DFT results

Task: estimate the DFT-r2SCAN result for ZrMnCoSi2 (I-4m2).
Answer: ε″ (interband, 3 eV) 13 and ε″ (interband, 5 eV) 9.5

Q: What does DFT-r2SCAN give for Sr2Mg2Zn15 (R-3m)?
A: The ε″ (interband, 0.5 eV) is 137, the ε″ (interband, 0.75 eV) is 66, the ε″ (interband, 1 eV) is 40, the ε″ (interband, 1.25 eV) is 37, the ε″ (interband, 1.5 eV) is 40 and the ε″ (interband, 2 eV) is 28.

Task: estimate the DFT-r2SCAN result for MnNi₄ (I4/m).
Answer: ε″ (interband, 0.5 eV) 49, ε″ (interband, 0.75 eV) 47, ε″ (interband, 1 eV) 41, ε″ (interband, 1.25 eV) 38, ε″ (interband, 1.5 eV) 30 and ε″ (interband, 2 eV) 23

Task: estimate the DFT-r2SCAN result for RuPdZnAl (F4̄3m).
Answer: ε″ (interband, 0.5 eV) 17, ε″ (interband, 0.75 eV) 17, ε″ (interband, 1 eV) 17, ε″ (interband, 1.25 eV) 20, ε″ (interband, 1.5 eV) 22 and ε″ (interband, 2 eV) 14

Task: estimate the DFT-r2SCAN result for V₂Mn₂Ga (I4mm).
Answer: ε″ (interband, 3 eV) 19 and ε″ (interband, 5 eV) 9.2

Q: What does DFT-r2SCAN give for Ca₃Pd₂Ga₄ (C2/m)?
A: The ε″ (interband, 0.5 eV) is 71, the ε″ (interband, 0.75 eV) is 50, the ε″ (interband, 1 eV) is 43, the ε″ (interband, 1.25 eV) is 29, the ε″ (interband, 1.5 eV) is 23 and the ε″ (interband, 2 eV) is 15.

Task: estimate the DFT-r2SCAN result for TiTaGe₂Sb₂ (P4mm).
Answer: ε″ (interband, 3 eV) 25 and ε″ (interband, 5 eV) 16

Q: What does DFT-r2SCAN give for SrAl₃ (P6₃/mmc)?
A: The ε″ (interband, 3 eV) is 14 and the ε″ (interband, 5 eV) is 3.8.

Task: estimate the DFT-r2SCAN result for Ti₂CrGa (P4/mmm).
Answer: ε″ (interband, 0.5 eV) 40, ε″ (interband, 0.75 eV) 35, ε″ (interband, 1 eV) 24, ε″ (interband, 1.25 eV) 22, ε″ (interband, 1.5 eV) 22 and ε″ (interband, 2 eV) 22

Q: What does DFT-r2SCAN give for TaNiGe (P4/nmm)?
A: The ε″ (interband, 3 eV) is 17 and the ε″ (interband, 5 eV) is 10.

Task: estimate the DFT-r2SCAN result for Hf₂FeSi₂ (P4/mbm).
Answer: ε″ (interband, 3 eV) 14 and ε″ (interband, 5 eV) 12

Task: estimate the DFT-r2SCAN result for La₄O₃N (Pm3̄m).
Answer: ε″ (interband, 0.5 eV) 15, ε″ (interband, 0.75 eV) 3.3, ε″ (interband, 1 eV) 1.1, ε″ (interband, 1.25 eV) 0.48, ε″ (interband, 1.5 eV) 0.29 and ε″ (interband, 2 eV) 1.1

Task: estimate the DFT-r2SCAN result for YMo₂Ga₂ (I4/mmm).
Answer: ε″ (interband, 3 eV) 20 and ε″ (interband, 5 eV) 7.8

Task: estimate the DFT-r2SCAN result for AuCr₄S₈ (F4̄3m).
Answer: ε″ (interband, 3 eV) 9.3 and ε″ (interband, 5 eV) 5.9

Task: estimate the r²SCAN+rVV10 result for CsRb₂HfBr₈ (P2/m).
Answer: ε″ (interband, 3 eV) 0.01 and ε″ (interband, 5 eV) 1.8

Q: What does DFT-r2SCAN give for Pd₂HfIn (Fm3̄m)?
A: The ε″ (interband, 0.5 eV) is 44, the ε″ (interband, 0.75 eV) is 33, the ε″ (interband, 1 eV) is 44, the ε″ (interband, 1.25 eV) is 28, the ε″ (interband, 1.5 eV) is 16 and the ε″ (interband, 2 eV) is 7.1.